First-principles data

formula, space group, functional, result
Hf3NbO8, "P4/mmm, no. 123", MACE-MPA-0 (machine-learned potential), unit cell volume 129.9 Å³; number of atoms in the cell 12; volume per atom 10.82 Å³
BaPdPt2O6, "Cmmm, no. 65", MACE-MPA-0 (machine-learned potential), unit cell volume 267.7 Å³; number of formula units Z 2
CsCl-type LuPd, Pm-3m, r²SCAN0, unit cell volume 40.14 Å³; number of atoms in the cell 2
Rb3Y2P3, R-3m, GGA-PBEsol, unit cell volume (hexagonal axes) 998.7 Å³; number of atoms in the cell 24
KLi2F3, "I4/mmm, no. 139", r²SCAN+D3(BJ), unit cell volume (12 atoms) 133.3 Å³
HfTaN2, P-3m1, PET-MAD-S 1.6 (machine-learned potential), unit cell volume 45.39 Å³; number of atoms in the cell 4
RuAl2, Fddd, mBEEF, unit cell volume (Z = 8) 326.2 Å³
BiSb2Te4, "R-3m, no. 166", rev-vdW-DF2, "unit cell volume (hexagonal axes, Z = 3) 692.2 Å³"